Computed values

When GaAl3N4 (Cm) is calculated with DFT (r2SCAN), the S_vib(50 K) is 1.6 J/(mol K), the S_vib(100 K) is 12.8 J/(mol K), the S_vib(200 K) is 49.6 J/(mol K), the S_vib(298 K) is 91.2 J/(mol K), the S_vib(600 K) is 197.6 J/(mol K) and the S_vib(1000 K) is 291.2 J/(mol K).
When cobalt(II) fluoride (CoF2) (Fm-3m, No. 225) is calculated with r²SCAN+U, the S_vib(50 K) is 3.3 J/(mol K), the S_vib(100 K) is 15.6 J/(mol K), the S_vib(200 K) is 44.7 J/(mol K), the S_vib(298 K) is 68.4 J/(mol K), the S_vib(600 K) is 116.4 J/(mol K) and the S_vib(1000 K) is 153.6 J/(mol K). Experiment gives CoF2 (P42/mnm) a standard entropy of 82.4 J/(mol K) (298 K).
When BaAu2VSe4 (I222, No. 23) is calculated with r²SCAN+rVV10, the S_vib(50 K) is 90.4 J/(mol K), the S_vib(100 K) is 178.4 J/(mol K), the S_vib(200 K) is 294.4 J/(mol K), the S_vib(298 K) is 368.8 J/(mol K), the S_vib(600 K) is 505.6 J/(mol K) and the S_vib(1000 K) is 606.4 J/(mol K).
When Cu3ScS3 (R-3, No. 148) is calculated with DFT (r2SCAN), the S_vib(50 K) is 25.2 J/(mol K), the S_vib(100 K) is 77.7 J/(mol K), the S_vib(200 K) is 165.9 J/(mol K), the S_vib(298 K) is 228.2 J/(mol K), the S_vib(600 K) is 345.1 J/(mol K) and the S_vib(1000 K) is 433.3 J/(mol K).
We ran r²SCAN+U on GdMnGe2O7 (Cmme) and found that its S_vib(50 K) is 11 J/(mol K), its S_vib(100 K) is 46 J/(mol K), its S_vib(200 K) is 126 J/(mol K), its S_vib(298 K) is 198 J/(mol K), its S_vib(600 K) is 359 J/(mol K) and its S_vib(1000 K) is 491 J/(mol K).
We ran DFT (r2SCAN) on NiCrTiS4 (Imma, No. 74) and found that its S_vib(50 K) is 11.2 J/(mol K), its S_vib(100 K) is 45.5 J/(mol K), its S_vib(200 K) is 120.4 J/(mol K), its S_vib(298 K) is 179.2 J/(mol K), its S_vib(600 K) is 293.3 J/(mol K) and its S_vib(1000 K) is 380.8 J/(mol K).
When pyrite-type nickel disulfide (NiS2) is calculated with DFT (r2SCAN), the S_vib(50 K) is 3.0 J/(mol K), the S_vib(100 K) is 16.5 J/(mol K), the S_vib(200 K) is 48.0 J/(mol K), the S_vib(298 K) is 72.6 J/(mol K), the S_vib(600 K) is 121.2 J/(mol K) and the S_vib(1000 K) is 158.7 J/(mol K). In experiments on NiS2 (Pa-3), the standard entropy is 72 J/(mol K) (298 K).
When Ba7Sn(BO3)6 (R-3, No. 148) is calculated with DFT (r2SCAN), the S_vib(50 K) is 80 J/(mol K), the S_vib(100 K) is 230 J/(mol K), the S_vib(200 K) is 496 J/(mol K), the S_vib(298 K) is 698 J/(mol K), the S_vib(600 K) is 1139 J/(mol K) and the S_vib(1000 K) is 1510 J/(mol K).
We ran r²SCAN+U on MgMn2O4 (Imma) and found that its S_vib(50 K) is 3.5 J/(mol K), its S_vib(100 K) is 18.2 J/(mol K), its S_vib(200 K) is 63.7 J/(mol K), its S_vib(298 K) is 108.5 J/(mol K), its S_vib(600 K) is 212.1 J/(mol K) and its S_vib(1000 K) is 296.8 J/(mol K).
When Eu(CH3ON)2(HCO2)3 (C2, No. 5) is calculated with DFT (r2SCAN), the S_vib(50 K) is 42 J/(mol K), the S_vib(100 K) is 135 J/(mol K), the S_vib(200 K) is 288 J/(mol K), the S_vib(298 K) is 400 J/(mol K), the S_vib(600 K) is 650 J/(mol K) and the S_vib(1000 K) is 885 J/(mol K).
We ran r²SCAN+rVV10 on titanium tetrachloride (TiCl4) (P2_1/c, No. 14) and found that its S_vib(50 K) is 40.0 J/(mol K), its S_vib(100 K) is 87.5 J/(mol K), its S_vib(200 K) is 151.0 J/(mol K), its S_vib(298 K) is 193.5 J/(mol K), its S_vib(600 K) is 275.5 J/(mol K) and its S_vib(1000 K) is 338.0 J/(mol K).
When tin monosulfide (SnS) (P2_12_12_1, No. 19) is calculated with r²SCAN+rVV10, the S_vib(50 K) is 13.2 J/(mol K), the S_vib(100 K) is 31.4 J/(mol K), the S_vib(200 K) is 58.8 J/(mol K), the S_vib(298 K) is 77.0 J/(mol K), the S_vib(600 K) is 110.8 J/(mol K) and the S_vib(1000 K) is 136.2 J/(mol K). In the lab, SnS (B29, Pnma) shows a standard entropy of 77 J/(mol K) (298.15 K).
We ran DFT (r2SCAN) on K3VO(CO3)(O2)2 (Cm, No. 8) and found that its S_vib(50 K) is 32 J/(mol K), its S_vib(100 K) is 100 J/(mol K), its S_vib(200 K) is 214 J/(mol K), its S_vib(298 K) is 302 J/(mol K), its S_vib(600 K) is 485 J/(mol K) and its S_vib(1000 K) is 638 J/(mol K).
When PbBi2CdO6 (R3, No. 146) is calculated with DFT (r2SCAN), the S_vib(50 K) is 37 J/(mol K), the S_vib(100 K) is 96 J/(mol K), the S_vib(200 K) is 199 J/(mol K), the S_vib(298 K) is 279 J/(mol K), the S_vib(600 K) is 439 J/(mol K) and the S_vib(1000 K) is 563 J/(mol K).
When Au2(SeO3)2(SeO4) (Cmc21) is calculated with r²SCAN+rVV10, the S_vib(50 K) is 42 J/(mol K), the S_vib(100 K) is 111 J/(mol K), the S_vib(200 K) is 234 J/(mol K), the S_vib(298 K) is 333 J/(mol K), the S_vib(600 K) is 552 J/(mol K) and the S_vib(1000 K) is 730 J/(mol K).
We ran DFT (r2SCAN) on Sr2AgF6 (Cmce, No. 64) and found that its S_vib(50 K) is 23.4 J/(mol K), its S_vib(100 K) is 77.4 J/(mol K), its S_vib(200 K) is 180.9 J/(mol K), its S_vib(298 K) is 257.4 J/(mol K), its S_vib(600 K) is 405.9 J/(mol K) and its S_vib(1000 K) is 518.4 J/(mol K).
We ran DFT (r2SCAN) on calciotantite (CaTa4O11) and found that its S_vib(50 K) is 21 J/(mol K), its S_vib(100 K) is 78 J/(mol K), its S_vib(200 K) is 203 J/(mol K), its S_vib(298 K) is 310 J/(mol K), its S_vib(600 K) is 546 J/(mol K) and its S_vib(1000 K) is 739 J/(mol K).
We ran r²SCAN+U+rVV10 on Rb3W2Cl9 (P6_3/mmc, No. 194) and found that its S_vib(50 K) is 105 J/(mol K), its S_vib(100 K) is 242 J/(mol K), its S_vib(200 K) is 437 J/(mol K), its S_vib(298 K) is 566 J/(mol K), its S_vib(600 K) is 804 J/(mol K) and its S_vib(1000 K) is 980 J/(mol K).
We ran DFT (r2SCAN) on Ca2Si9B36C (Cm, No. 8) and found that its S_vib(50 K) is 5 J/(mol K), its S_vib(100 K) is 48 J/(mol K), its S_vib(200 K) is 211 J/(mol K), its S_vib(298 K) is 418 J/(mol K), its S_vib(600 K) is 998 J/(mol K) and its S_vib(1000 K) is 1541 J/(mol K).
We ran r²SCAN+rVV10 on GePS (Pnna, No. 52) and found that its S_vib(50 K) is 9.0 J/(mol K), its S_vib(100 K) is 25.5 J/(mol K), its S_vib(200 K) is 57.0 J/(mol K), its S_vib(298 K) is 81.3 J/(mol K), its S_vib(600 K) is 129.6 J/(mol K) and its S_vib(1000 K) is 167.1 J/(mol K).
We ran r²SCAN+U on manganese antimonate (MnSb2O6) (P-31m, No. 162) and found that its S_vib(50 K) is 9.9 J/(mol K), its S_vib(100 K) is 37.8 J/(mol K), its S_vib(200 K) is 102.6 J/(mol K), its S_vib(298 K) is 161.1 J/(mol K), its S_vib(600 K) is 292.5 J/(mol K) and its S_vib(1000 K) is 400.5 J/(mol K).
We ran DFT (r2SCAN) on Y3Mg2VS8 (R-3m, No. 166) and found that its S_vib(50 K) is 32 J/(mol K), its S_vib(100 K) is 112 J/(mol K), its S_vib(200 K) is 276 J/(mol K), its S_vib(298 K) is 396 J/(mol K), its S_vib(600 K) is 627 J/(mol K) and its S_vib(1000 K) is 804 J/(mol K).
When BiCrGeO6 (P4_2nm, No. 102) is calculated with r²SCAN+U, the S_vib(50 K) is 6.3 J/(mol K), the S_vib(100 K) is 30.6 J/(mol K), the S_vib(200 K) is 92.7 J/(mol K), the S_vib(298 K) is 150.3 J/(mol K), the S_vib(600 K) is 282.6 J/(mol K) and the S_vib(1000 K) is 390.6 J/(mol K).
When BaS4O13 (C2/c, No. 15) is calculated with DFT (r2SCAN), the S_vib(50 K) is 49 J/(mol K), the S_vib(100 K) is 126 J/(mol K), the S_vib(200 K) is 256 J/(mol K), the S_vib(298 K) is 360 J/(mol K), the S_vib(600 K) is 594 J/(mol K) and the S_vib(1000 K) is 797 J/(mol K).
We ran r²SCAN+rVV10 on ZnSnSbAs (R3m) and found that its S_vib(50 K) is 27.2 J/(mol K), its S_vib(100 K) is 65.6 J/(mol K), its S_vib(200 K) is 122.4 J/(mol K), its S_vib(298 K) is 159.6 J/(mol K), its S_vib(600 K) is 228.0 J/(mol K) and its S_vib(1000 K) is 278.4 J/(mol K).
When KBaMnO4 (Pnma) is calculated with r²SCAN+U, the S_vib(50 K) is 22.4 J/(mol K), the S_vib(100 K) is 66.5 J/(mol K), the S_vib(200 K) is 139.3 J/(mol K), the S_vib(298 K) is 192.5 J/(mol K), the S_vib(600 K) is 299.6 J/(mol K) and the S_vib(1000 K) is 385.0 J/(mol K).
We ran DFT (r2SCAN) on La2Zr2O5Se2 (I4/mmm, No. 139) and found that its S_vib(50 K) is 22 J/(mol K), its S_vib(100 K) is 84 J/(mol K), its S_vib(200 K) is 199 J/(mol K), its S_vib(298 K) is 286 J/(mol K), its S_vib(600 K) is 462 J/(mol K) and its S_vib(1000 K) is 597 J/(mol K).
We ran r²SCAN+rVV10 on AgSbS (Pnma, No. 62) and found that its S_vib(50 K) is 30.0 J/(mol K), its S_vib(100 K) is 59.7 J/(mol K), its S_vib(200 K) is 101.4 J/(mol K), its S_vib(298 K) is 129.0 J/(mol K), its S_vib(600 K) is 179.7 J/(mol K) and its S_vib(1000 K) is 217.8 J/(mol K).
We ran DFT (r2SCAN) on YBiO4 (C2/c) and found that its S_vib(50 K) is 9.0 J/(mol K), its S_vib(100 K) is 33.0 J/(mol K), its S_vib(200 K) is 84.6 J/(mol K), its S_vib(298 K) is 127.8 J/(mol K), its S_vib(600 K) is 219.6 J/(mol K) and its S_vib(1000 K) is 292.8 J/(mol K).
We ran DFT (r2SCAN) on YS2 (P21/c) and found that its S_vib(50 K) is 6.0 J/(mol K), its S_vib(100 K) is 24.3 J/(mol K), its S_vib(200 K) is 60.0 J/(mol K), its S_vib(298 K) is 86.1 J/(mol K), its S_vib(600 K) is 135.9 J/(mol K) and its S_vib(1000 K) is 173.4 J/(mol K).
When CdCl2-type nickel chloride (NiCl2) (R-3m, No. 166) is calculated with r²SCAN+U+rVV10, the S_vib(50 K) is 6.6 J/(mol K), the S_vib(100 K) is 24.9 J/(mol K), the S_vib(200 K) is 61.2 J/(mol K), the S_vib(298 K) is 87.6 J/(mol K), the S_vib(600 K) is 137.7 J/(mol K) and the S_vib(1000 K) is 175.5 J/(mol K). Measurements on it find a standard entropy of 97.7 J/(mol K) (298 K).
When cesium cyclopentadienide (C5H5Cs) (Pnma, No. 62) is calculated with r²SCAN+rVV10, the S_vib(50 K) is 28 J/(mol K), the S_vib(100 K) is 62 J/(mol K), the S_vib(200 K) is 110 J/(mol K), the S_vib(298 K) is 147 J/(mol K), the S_vib(600 K) is 248 J/(mol K) and the S_vib(1000 K) is 348 J/(mol K).